DFT results

CaAs2 [P21/m] by r2SCAN + spin-orbit coupling (remark: The undoped crystal's own electrons and holes change the coefficient by 10 μV/K or more up to 10¹⁹ per cm³ at 300 K, up to 10¹⁹ at 600 K and up to 10²⁰ at 900 K, and the second set's often at heavier doping and lower temperature too. Those values, of which some even have their sign reversed, hang on the overlap, and on giving electrons and holes the same relaxation time. r2SCAN can close a real gap) -> Seebeck coefficient S (undoped, DOS scattering, 300 K) 55 uV/K
ordered CdTe0.75S0.25 [Pmm2] by r2SCAN + spin-orbit coupling (remark: The undoped crystal's own electrons and holes change the coefficient by 10 μV/K or more up to 10¹⁸ per cm³ at 900 K, and the second set's often at heavier doping and lower temperature too. Those values hang on the gap, and on giving electrons and holes the same relaxation time. r2SCAN usually makes a gap too narrow. HSE06 gives these bands a gap of 1.15 eV) -> Seebeck coefficient S (undoped, DOS scattering, 600 K) -675 uV/K, Seebeck coefficient S (undoped, DOS scattering, 900 K) -451 uV/K
BaSrMgAsP [Cmc2_1] by HSE06 + spin-orbit coupling -> Seebeck coefficient S (undoped, DOS scattering, 900 K) -707 uV/K
NaNbSe2 [P63/mmc] by HSE06 + spin-orbit coupling -> Seebeck coefficient S (undoped, DOS scattering, 600 K) 419 uV/K, Seebeck coefficient S (undoped, DOS scattering, 900 K) 237 uV/K
NbOI2 [C2] by HSE06 + spin-orbit coupling -> Seebeck coefficient S (undoped, DOS scattering, 900 K) -745 uV/K
Ag2ScInO4 [P-3m1] by r2SCAN + spin-orbit coupling (remark: The undoped crystal's own electrons and holes change the coefficient by 10 μV/K or more up to 10¹⁸ per cm³ at 900 K, and the second set's often at heavier doping and lower temperature too. Those values hang on the gap, and on giving electrons and holes the same relaxation time. r2SCAN usually makes a gap too narrow. HSE06 gives these bands a gap of 2.16 eV) -> Seebeck coefficient S (undoped, DOS scattering, 900 K) -665 uV/K
ordered ZnGeAs0.5P1.5 [C2] by r2SCAN + spin-orbit coupling -> Seebeck coefficient S (undoped, DOS scattering, 900 K) 243 uV/K
WSeS [P-3m1] by r2SCAN + spin-orbit coupling (remark: The undoped crystal's own electrons and holes change the coefficient by 10 μV/K or more up to 10¹⁸ per cm³ at 600 K and up to 10¹⁹ at 900 K, and the second set's often at heavier doping and lower temperature too. Those values hang on the gap, and on giving electrons and holes the same relaxation time. r2SCAN usually makes a gap too narrow. HSE06 gives these bands a gap of 0.96 eV) -> Seebeck coefficient S (undoped, DOS scattering, 600 K) -202 uV/K, Seebeck coefficient S (undoped, DOS scattering, 900 K) -169 uV/K
Ba5SrTe6 [C2/m] by r2SCAN + spin-orbit coupling -> Seebeck coefficient S (undoped, DOS scattering, 900 K) -361 uV/K
HfTi2Pt4Sb4 [I-42m] by r2SCAN + spin-orbit coupling (remark: The undoped crystal's own electrons and holes change the coefficient by 10 μV/K or more up to 10¹⁹ per cm³ at 900 K, and the second set's often at heavier doping and lower temperature too. Those values hang on the gap, and on giving electrons and holes the same relaxation time. HSE06 gives these bands a gap of 1.36 eV) -> Seebeck coefficient S (undoped, DOS scattering, 600 K) -200 uV/K, Seebeck coefficient S (undoped, DOS scattering, 900 K) -106 uV/K
cubic perovskite RbPbCl3 by HSE06 + spin-orbit coupling -> Seebeck coefficient S (undoped, DOS scattering, 900 K) 178 uV/K
KCuZrS3 [Cmcm] by r2SCAN + spin-orbit coupling (remark: The undoped crystal's own electrons and holes change the coefficient by 10 μV/K or more up to 10¹⁹ per cm³ at 900 K, and the second set's often at heavier doping and lower temperature too. Those values hang on the gap, and on giving electrons and holes the same relaxation time. r2SCAN usually makes a gap too narrow. HSE06 gives these bands a gap of 1.49 eV) -> Seebeck coefficient S (undoped, DOS scattering, 600 K) 443 uV/K, Seebeck coefficient S (undoped, DOS scattering, 900 K) 259 uV/K